DFT results

| Formula | Symmetry | Case | Theory | Remark | Formation enthalpy [eV per atom] | measured |
|---|---|---|---|---|---|---|
| HfPd₃Pt₄ intermetallic | No. 71 | - | r²SCAN | - | -0.54 | - |
| NaCa₂AsO | No. 123 | - | HSE | - | -1.75 | - |
| Zr₈Fe₃Pt intermetallic | No. 21 | - | r²SCAN | doubtful: it includes the strain energy of another functional's geometry | -0.17 | - |
| Al3GaP2As2 | Pmm2 | - | PET-OMAD-S (machine-learned potential) | - | -0.46 | - |
| Ga₇N₂P₅ | No. 160 | - | GGA-PBEsol | - | -0.27 | - |
| Mg₅ScNb₅SiO₂₁ | No. 1 | - | r2SCANh | - | -3.04 | - |
| Nb₅Ge₁.₅Ga₁.₅ | No. 140 | random substitutional alloy | r²SCAN | - | -0.48 | - |
| ZnAs₂Cl₂ | No. 164 | - | rev-vdW-DF2 | - | -0.73 | - |
| barium niobium phosphide BaNbP₂ | No. 166 | - | HSE | doubtful: it includes the strain energy of another functional's geometry | -0.88 | - |
| BaMnO4 | Pnma | - | r²SCAN | - | -2.21 | formation enthalpy = -282 kcal/mol, or -2.04 eV/atom |
| lead cadmium selenide Pb₅CdSe₆ | No. 12 | - | HSE | - | -0.60 | - |
| Pr₂O₂Se | No. 164 | - | MS-B86bl | - | -3.07 | - |
| strontium lanthanum palladium arsenide SrLaPd₂As₂ | No. 164 | - | r²SCAN | - | -1.26 | - |
| In2HfBr2I4 | C2/m | - | HSE | - | -1.04 | - |
| FePSe | No. 14 | - | r²SCAN | - | -0.27 | - |
| CsCu₂IBrCl | No. 11 | - | r2SCAN+rVV10 | - | -0.98 | - |